compound, space group, system, functional, remark, result
CdHg₃Mg₄S₂Se₆, Cm, -2% [010] uniaxial strain, PET-MAD-S 1.6 (machine-learned potential), -, elastic strain energy 1.534 meV/atom; uniaxial normal stress (compression negative) -0.898 GPa
CaRh2GaGe, P4/nmm, "(100) surface, 4.1 Å film", vdW-DF, doubtful: it includes the strain energy of another functional's geometry, surface energy per unit area 1.11 J/m2
Nb₄N₅/ZnO(000-1) contact, -, -, DFT (r2SCAN), -, areal energy density of the interface -1.29 J/m2
YTiRu2, P4/mmm, -, DFT (LDA), -, V/N 16.1 Å3/atom
VNi3Al2, P4/mmm, -, DFT (r2SCAN), -, DOS at the Fermi level 0.51 per eV per atom
Rb₂GaAlSn₄, P2₁, -, perturbation theory (r²SCAN), -, high-frequency dielectric constant ε_∞ used in the AMSET calculation 19.6
D022 VAl₃, I4/mmm, "(110) biaxial strain, ε = +1%", r²SCAN-L, -, V/N 14.6 Å3/atom
AuRhF6, R-3, -, hybrid DFT (HSE06), -, theoretical direct gap E_g^dir 1.48 eV
ordered Hg₀.₂₅Cd₀.₇₅S, P-43m, interstitial chlorine, "r²SCAN+rVV10, against HSE06's band edges", -, donor CTL below the CB minimum 0.47 eV; energy of the defect's acceptor level (E_VBM = 0) 1.19 eV; ionisation energy of the defect's deepest level with respect to the closer band edge 0.47 eV
SrScPt₂Zn, I-4m2, -, DFT (r2SCAN), -, average QTAIM atomic volume of Sr 18.4 Å^3; average QTAIM atomic volume of Sc 11.5 Å^3; average QTAIM atomic volume of Pt 29.7 Å^3; average QTAIM atomic volume of Zn 16.6 Å^3
Rh₅Fe, P4/mmm, -, hybrid DFT (HSE06), -, magnetic moment per atom 0.00 μB per atom
BiO₂, R3m, -, DFT (r2SCAN), -, density 9.52 g/cc
WMoFeB₂, Imm2, -, r²SCAN + spin-orbit coupling, -, W orbital moment for magnetization along the a axis -0.007 μ_B; Mo orbital moment for magnetization along the a axis -0.005 μ_B; Fe orbital moment for magnetization along the a axis 0.105 μ_B
CrAu2, Pnma, -, hybrid DFT (HSE06), not the ground state, theoretical band-gap energy 0.00 eV
Al₁₁O₁₅N, P1, p-type conduction, r²SCAN + spin-orbit coupling, -, Seebeck coefficient at 600 K and a carrier concentration of 1e+18 cm⁻³ 773 uV/K; Seebeck coefficient at 600 K and a carrier concentration of 1e+19 cm⁻³ 575 uV/K; Seebeck coefficient at 600 K and a carrier concentration of 1e+20 cm⁻³ 377 uV/K; Seebeck coefficient at 600 K and a carrier concentration of 1e+21 cm⁻³ 179 uV/K
MgBe₂F₆, C2, -, DFT (r2SCAN), -, theoretical band-gap energy 8.32 eV